Calculated properties

According to r²SCAN+rVV10, Ca-terminated orthorhombic perovskite-structured CaZrO$_3$ (010) covered by Zr (0001) (remark: this method failed its lab check) has a reversible work per unit area to separate the interface into two free surfaces of 1.77 J/m2, a work of adhesion (limited to the metal's work of cohesion) of 1.77 J/m2 and a wetting angle θ of 95 degrees.

According to r²SCAN+rVV10, a MnO$_2$ (101) [P4$_2$/mnm]/Bi$_2$Te$_3$ (0001) [R$\bar{3}$m] junction has a work per unit area to separate the interface into two free surfaces of 0.31 J/m2, a minimum interfacial distance of 3.18 Å and an interface dipole barrier of 1.06 eV.

According to r²SCAN+rVV10, a Sr$_2$NBr (10$\bar{1}$4) [R$\bar{3}$m]/SrAgP (0001) [P6$_3$/mmc] junction has a work per unit area to separate the interface into two free surfaces of 0.703 J/m2, a minimum interfacial distance of 2.50 Å and an interface dipole barrier of 0.573 eV.

According to r²SCAN+rVV10, a CuInO$_2$ (11$\bar{2}$0) [R$\bar{3}$m]/GaAs (110) [F$\bar{4}$3m] junction has a work per unit area to separate the interface into two free surfaces of 1.29 J/m2, a minimum interfacial distance of 1.94 Å and an interface dipole barrier of -0.663 eV.

At the r²SCAN+rVV10 level, Ti-terminated aluminium diboride-structured TiB$_2$ (0001) covered by Bi (0001) shows a reversible work per unit area to separate the interface into two free surfaces of 2.51 J/m2, a work of adhesion (limited to the metal's work of cohesion) of 0.62 J/m2, a wetting angle θ of 0 degrees and an interfacial distance of 2.29 Å.

According to r²SCAN+rVV10, P63/mmc C(0001) on Pnma Ca3AsN(110) (remark: this method failed a lab check: work of separation) has a work per unit area to separate the interface into two free surfaces of 0.46 J/m2.

At the r²SCAN+rVV10 level, a BaB$_2$O$_4$ (11$\bar{2}$0) [R3c]/Nd$_2$O$_2$Se (0001) [P$\bar{3}$m1] junction shows a work per unit area to separate the interface into two free surfaces of 0.74 J/m2, a minimum interfacial distance of 2.44 Å and an interface dipole barrier of -1.68 eV.

According to r²SCAN+rVV10, a CuI (110) [F$\bar{4}$3m]/BaTe (100) [Fm$\bar{3}$m] junction has a work per unit area to separate the interface into two free surfaces of 0.345 J/m2, a minimum interfacial distance of 2.45 Å and an interface dipole barrier of 0.909 eV.

According to r²SCAN+rVV10, an AlSb (111)B [F$\bar{4}$3m]/MoS$_2$ (0001) [P6$_3$/mmc] junction has a work per unit area to separate the interface into two free surfaces of 0.442 J/m2, a minimum interfacial distance of 2.37 Å and an interface dipole barrier of -0.0258 eV.

At the r²SCAN+rVV10 level, I-42m Cu₂ZnGeS₄(103) on top of I-42d CuGaS₂(103), coincidence cell 2 shows a work per unit area to separate the interface into two free surfaces of 1.68 J/m2, a minimum interfacial distance of 2.25 Å and an interface dipole barrier of -0.711 eV.

According to r²SCAN+rVV10, a Nb$_3$Au (100) [Pm$\bar{3}$n]/TiO$_2$ (112) [I4$_1$/amd] junction (remark: this method failed a lab check: work of separation) has a work per unit area to separate the interface into two free surfaces of 2.56 J/m2.

At the r²SCAN+rVV10 level, Zr-terminated 211 MAX-structured Zr$_2$SnC (0001) covered by CuZn (110) shows a reversible work per unit area to separate the interface into two free surfaces of 3.64 J/m2, a work of adhesion (limited to the metal's work of cohesion) of 3.23 J/m2, a wetting angle θ of 0 degrees and an interfacial distance of 2.35 Å.

At the r²SCAN+rVV10 level, P-4m2 Ga2AsP(001) [zincblende (100)] on Pnma CuSbS2(001) shows a work per unit area to separate the interface into two free surfaces of 0.835 J/m2, a minimum interfacial distance of 2.27 Å and an interface dipole barrier of -0.0538 eV.

According to r²SCAN+rVV10, I-42d AgAlTe2(110) on P-4m2 InGaSb2(112) [zincblende (110)], fit 2 has a reversible work per unit area to separate the interface into two free surfaces of 0.95 J/m2, a minimum distance across the interface of 2.67 Å and an interface dipole potential step of 0.17 eV.

According to r²SCAN+rVV10, Fm-3m Pt(111) on Pm-3m VIr3(111) has a work per unit area to separate the interface into two free surfaces of 4.89 J/m2, a minimum interfacial distance of 2.70 Å and a work function difference (Pt minus VIr$_3$) of 0.259 eV.

According to r²SCAN+rVV10, a Cu$_2$ZnSiTe$_4$ (001) [I$\bar{4}$2m]/PbSe (100) [Fm$\bar{3}$m] junction has a work per unit area to separate the interface into two free surfaces of 0.55 J/m2, a minimum interfacial distance of 2.41 Å and an interface dipole barrier of 0.43 eV.

At the r²SCAN+rVV10 level, an InGaN$_2$ (010) [Pmc2$_1$] [wurtzite (10-10)]/IrF$_3$ (01$\bar{1}$2) [R$\bar{3}$c] junction shows a work per unit area to separate the interface into two free surfaces of 1.97 J/m2, a minimum interfacial distance of 1.87 Å and an interface dipole barrier of -1.76 eV.

According to r²SCAN+rVV10, an AlInN$_2$ (110) [Pmc2$_1$] [wurtzite (10-10)]/Cs$_2$S (101) [Pnma] junction has a work per unit area to separate the interface into two free surfaces of 0.943 J/m2, a minimum interfacial distance of 2.45 Å and an interface dipole barrier of 2.10 eV.

At the r²SCAN+rVV10 level, an Ag (100) [Fm$\bar{3}$m]/MgS (100) [Fm$\bar{3}$m] junction (remark: this method failed a lab check: work of separation) shows a work per unit area to separate the interface into two free surfaces of 0.679 J/m2.

According to r²SCAN+rVV10, a BaNiF$_6$ (11$\bar{2}$0) [R$\bar{3}$m]/CuInO$_2$ (01$\bar{1}$2) [R$\bar{3}$m] junction has a work per unit area to separate the interface into two free surfaces of 1.29 J/m2, a minimum interfacial distance of 2.00 Å and an interface dipole barrier of 2.31 eV.

At the r²SCAN+rVV10 level, a ZrO$_2$ (101) [P4$_2$/nmc]/Ba$_4$Ta$_2$O$_9$ (0001) [P6$_3$/m] junction shows a work per unit area to separate the interface into two free surfaces of 0.34 J/m2, a minimum interfacial distance of 2.96 Å and an interface dipole barrier of 0.11 eV.

At the r²SCAN+rVV10 level, double-layer HfNCl shows an energy per unit area required to separate the layers of 0.248 J/m2, a shear-mode force constant per unit area of 11.3 GPa/nm and an interlayer gap measured between outermost atom centers of 3.02 Å.

At the r²SCAN+rVV10 level, an YAg (110) [Pm$\bar{3}$m]/Ir$_2$Si (100) [Pnma] junction shows a work per unit area to separate the interface into two free surfaces of 4.08 J/m2, a minimum interfacial distance of 2.60 Å and a work function difference (YAg minus Ir$_2$Si) of -1.28 eV.

According to r²SCAN+rVV10, a Co$_2$MnSi (110) [Fm$\bar{3}$m]/Ga$_2$AsP (100) [P$\bar{4}$m2] [zincblende (110)] junction (remark: this method failed a lab check: work of separation) has a work per unit area to separate the interface into two free surfaces of 2.56 J/m2.